DFT results

| formula | space group | system | theory | remark | result |
|---|---|---|---|---|---|
| I41/amd Sn(100) on R-3m CuAlO2(11-20) | - | - | r2SCAN+rVV10 with HSE06 band edges | this method failed a lab check: a barrier's change between two metals on one substrate | ΦBn 1.88 eV; ΦBp 1.62 eV |
| orthorhombic CuNbS₃ | Pnma, No. 62 | niobium-site vanadium, in the growth that favours it most | r2SCAN with HSE06 band edges | - | formation energy at the VBM for charge state +2 1.10 eV; formation energy at the VBM for charge state +1 1.37 eV; formation energy at the VBM for charge state 0 0.60 eV; formation energy at the VBM for charge state -1 1.33 eV |
| hexagonal MnRuAs | P-62m, No. 189 | - | r2SCAN meta-GGA | - | spin polarization of the density of states at the Fermi level -50 % |
| tetragonal CsNpO₄ | P4/mmm, No. 123 | - | HSE06 hybrid DFT | - | calculated smallest direct band-gap energy Eg,dir 2.57 eV; calculated SOC-corrected band gap 1.67 eV; calculated smallest direct gap including spin–orbit coupling (SOC) 2.17 eV |